1. CsCu2Cl3 [Cmcm]: r2SCAN+rVV10 electron effective mass for density of states calculations 0.41 m_e, conduction-band effective DOS at 300 K 6.6e+18 cm⁻³, energy separation between the two lowest conduction bands 1.39 eV, effective mass (holes) 15 m_e, mdh* 8.9 m_e, effective density of states at the valence band edge at 300 K 6.6e+20 cm⁻³
2. Cs2EuC2O6 [No. 166]: r2SCAN electron effective mass for density of states calculations 0.70 m_e, conduction-band effective DOS at 300 K 1.5e+19 cm⁻³, E(next same-spin CB) − E(lowest CB) 0.67 eV, energy of the opposite-spin conduction band minimum above the CBM 0.36 eV, effective mass (holes) 41 m_e, mdh* 23 m_e
3. SiH4Te [No. 38]: r2SCAN+rVV10 electron effective mass for density of states calculations 0.77 m_e, conduction-band effective DOS at 300 K 1.7e+19 cm⁻³, energy separation between the two lowest conduction bands 1.32 eV, effective mass (holes) 1.3 m_e, mdh* 1.4 m_e, effective density of states at the valence band edge at 300 K 4.3e+19 cm⁻³
4. AlZnAg2F7 weberite: r2SCAN electron effective mass for density of states calculations 0.54 m_e, conduction-band effective DOS at 300 K 9.9e+18 cm⁻³, energy separation between the two lowest conduction bands 3.29 eV, effective mass (holes) 27 m_e, mdh* 21 m_e, effective density of states at the valence band edge at 300 K 2.4e+21 cm⁻³
5. ThKF5 [No. 15]: r2SCAN electron effective mass for density of states calculations 16 m_e, conduction-band effective DOS at 300 K 1.6e+21 cm⁻³, energy separation between the two lowest conduction bands 0.04 eV, effective mass (holes) 7.4 m_e, mdh* 10 m_e, effective density of states at the valence band edge at 300 K 8.4e+20 cm⁻³
6. C6H4Cl2N2O2 [P21/c]: r2SCAN+rVV10 electron effective mass for density of states calculations 5.7 m_e, conduction-band effective DOS at 300 K 3.4e+20 cm⁻³, energy separation between the two lowest conduction bands 0.00 eV, effective mass (holes) 11 m_e, mdh* 11 m_e, effective density of states at the valence band edge at 300 K 8.9e+20 cm⁻³
7. Sn3PO4F3 [No. 146]: r2SCAN electron effective mass for density of states calculations 4.5 m_e, conduction-band effective DOS at 300 K 2.4e+20 cm⁻³, energy separation between the two lowest conduction bands 0.01 eV, effective mass (holes) 3.8 m_e, mdh* 7.1 m_e, effective density of states at the valence band edge at 300 K 4.8e+20 cm⁻³